r2SCAN meta-GGA predicts that V2Ru2OsTe (space group I-4m2) has a cell volume V (24 atoms) of 432.2 Å³.
PBE+D4 gives MgZnF4 (space group Cmmm) a cell volume V (12 atoms) of 141.5 Å³ and a volume per atom of 11.79 Å³.
r2SCAN meta-GGA gives LiCuO (space group I4/mmm) a cell volume V (24 atoms) of 269.3 Å³ and a volume per atom of 11.22 Å³.
r2SCAN meta-GGA gives RhPt2Cu (space group I4/mmm) a cell volume V of 112.3 Å³ and a number of atoms in the cell of 8.
r2SCAN meta-GGA gives Rb2HfGe3O9 (space group P63/m) a cell volume V of 476.7 Å³ and a number of formula units Z of 2.
HSE06 hybrid DFT gives Hg4SiS6 (space group Cc) a cell volume V of 1059 Å³ and a number of atoms in the cell of 44.
r2SCAN meta-GGA predicts that OsSi2 (osmium disilicide) (space group Cmce) has a cell volume V of 677.8 Å³ and a number of formula units Z of 16.
HSEsol predicts that MgInAlTe4 (space group I-4) has a cell volume V of 468.3 Å³ and a number of formula units Z of 2.
r2SCAN meta-GGA gives Lu3Ru4Ge13 (space group Pm-3n) a cell volume V of 712.4 Å³, a number of atoms in the cell of 40 and a volume per atom of 17.81 Å³.
r2SCAN meta-GGA predicts that HfMoN (space group P-62m) has a cell volume V (Z = 3) of 115.9 Å³ and a volume per atom of 12.88 Å³.
AM05 predicts that Co2TiSi2 (space group I4/mmm) has a cell volume V (10 atoms) of 124.1 Å³.
r²SCAN+rVV10 predicts that Zn2InCrS5 (space group P3m1) has a cell volume V of 1422 Å³ and a number of formula units Z of 8.